First-principles data

CH2 (space group Pnma) was studied in time-dependent r2SCAN, where its main peak of electron energy loss by TDDFT equals 21.1 eV.
Within r2SCAN+rVV10, IIn₂P (space group #187) (at 1 GPa) is found to have a calculated smallest direct gap of 0.394 eV.
ordered In₀.₅Ga₀.₅P (space group #123) was studied in PBE+SOC (remark: doubtful), where its mean Fermi velocity equals 6.533 10⁵ m/s.
cadmium metaniobate (space group #12) was studied in r2SCAN+rVV10, where its bulk modulus equals 118 GPa.
Within DFT-r2SCAN, PaFe4P12 (space group Im-3) is found to have a density of 5.88 g/cm³, an energy above competing phases of -17 meV/atom and a cohesive energy of 4.42 eV/atom.
Within DFT-PBEsol, ordered Cs₀.₂₅Rb₀.₇₅H (space group #221) is found to have a mean electronic relative permittivity of 3.045, a long-wavelength refractive index (mean over directions) of 1.745 and a birefringence (extraordinary less ordinary index) of 0.000.
cubic antiperovskite Ca₃NSb was studied in DFT-PBEsol, where its Poisson's ratio (Hill average) equals 0.168, its longitudinal speed of sound in a polycrystal equals 5.909 km/s, its transverse speed of sound in a polycrystal equals 3.732 km/s and its elastic Debye temperature equals 435.4 K.
cubic distrontium silicide (space group #225) was studied in GW (G0W0 from PBE) (remark: doubtful: the step to a band edge, which was taken from another method's bands, may not hold here), where its calculated smallest direct gap equals 0.789 eV.